Computed values

Q: What does PBEsol give for La₂O₆Re in P2₁/c?
A: The density is 7.11 g/cc and the electronic DOS g(E_F) is 0.47 per eV per atom.